{"formula": "epsilon-indium monoselenide", "xc": "rev-vdW-DF2", "unit-cell volume [Å³]": 239.0, "number of formula units Z": 4}
{"formula": "SnCrO₄", "sg": "#65", "xc": "GGA-PBEsol", "cell volume V (Z = 2) [Å³]": 129.5}